Calculated properties

When orthorhombic silicon phosphide (Cmc21, no. 36) is calculated with r2SCAN+rVV10, the bulk modulus is 36 GPa.

We ran r2SCAN+rVV10 on C13H13FN2O3 (P-1, no. 2) and found that its field gradient Vzz (F) is 27.6 ×10²¹ V/m² and its field gradient's asymmetry (F) is 0.17.

We ran r2SCAN on Au1 Ir1 La2 Zn4 (Amm2, no. 38) and found that its unscreened plasma energy of free electrons is 3.52 eV, its least unscreened plasma energy over polarisations is 2.91 eV, its lowest plasmon is 12.75 eV, its plasmonic quality −ε1/ε2 at 633 nm is 0.09, its sunlight absorbed by an opaque piece is 41 % and its daylight through a 10 nm film is 24 %.

When Ni1 Rh5 Zn4 (P4/mmm, no. 123) is calculated with r2SCAN, the states at the Fermi level is 0.53 per eV per atom.

When Cr1 Ga2 Rh3 (P-3m1, no. 164) is calculated with r2SCAN, the electrons per atom (filled shells, Cr 3d) is 4.8, the band centre from the Fermi level (filled shells, Cr 3d) is -2.16 eV, the electrons per atom (filled shells, Rh 4d) is 8.4, the band centre from the Fermi level (filled shells, Rh 4d) is -3.02 eV, the electrons per atom (filled shells, Ga 4s) is 1.1 and the band centre from the Fermi level (filled shells, Ga 4s) is -7.70 eV.

When F1 K3 Pt1 (Pm-3m, no. 221) is calculated with r2SCAN, the bulk modulus is 25 GPa.

We ran r2SCAN on Ce2 N6 Np1 Ta1 (P21/c, no. 14) and found that its site moments (Ce) is 0.45 μB and its site moments (Np) is 1.12 μB.

We ran r2SCAN on amorphous As34Ge29Te37 (remark: a learned potential made the glass) and found that its static dielectric constant is 23.069.

We ran r2SCAN on Mn1 O6 Pt2 (P-31m, no. 162) and found that its quadrupole coupling size (O) is 9.59 MHz and its highest NQR line (O) is 2.86 MHz.

We ran r2SCAN+rVV10 on Br6 Se4 Sr1 (P-1, no. 2) and found that its mean Bader basin volume (Sr) is 19.9 Å³, its mean Bader basin volume (Se) is 23.4 Å³ and its mean Bader basin volume (Br) is 38.0 Å³.

We ran r2SCAN on Ca1 Ga1 O5 Sb1 (C2/c, no. 15) (remark: elastically unstable) and found that its elastic constant (C11) is 156 GPa, its elastic constant (C12) is 74.5 GPa, its elastic constant (C13) is 66.5 GPa, its elastic constant (C22) is 267 GPa, its elastic constant (C23) is 85.7 GPa and its elastic constant (C33) is 225 GPa.

When Ba3 Br2 O5 Sc2 (I4/mmm, no. 139) is calculated with r2SCAN with spin–orbit coupling, the valence spin splitting is 0.00 meV, the valence spin splitting coefficient α is 0.00 eV Å, the conduction spin splitting is 0.00 meV and the conduction spin splitting coefficient α is 0.00 eV Å.

When an isolated sheet of Nb1 S3 Se1 W1 (P21/m, no. 11) (2 layers) is calculated with rVV10, the cleavage energy is 0.48 J/m2.

We ran r2SCAN+U on NiIn3O6 (P-1) and found that its energy of formation is -1.65 eV/atom.

When As4 Ba5 (Cmce, no. 64) is calculated with HSE06, the calculated band gap is 1.15 eV.

When KNiPO4 (potassium nickel phosphate) (Pna21, no. 33) is calculated with r2SCAN+U, the energy of formation is -2.20 eV/atom.